{"formula": "YAgGa6", "sg": "P4/mmm, No. 123", "xc": "r2SCAN", "cell volume V (8 atoms) [Å³]": 152.9}
{"formula": "Li8Ti12B32Br", "sg": "R-3m, No. 166", "xc": "r2SCAN", "cell volume V (hexagonal axes, 159 atoms) [Å³]": 1609}